Computed values

ordered AlP0.5As0.5 in P3m1 by GFN1-xTB (tight binding) -> cell volume V (4 atoms) 85.79 Å³
SnHf2GeO8 in I-4m2 by DFT (PBEsol) -> unit cell volume 292.7 Å³, number of formula units Z 2, volume per atom 12.19 Å³
BiTeCl in P6_3mc by PBE+D3(BJ) -> conventional cell volume 193.1 Å³, number of atoms in the cell 6
MnBiSe3 in C2/m by rev-vdW-DF2 -> volume of the conventional unit cell (20 atoms) 493.3 Å³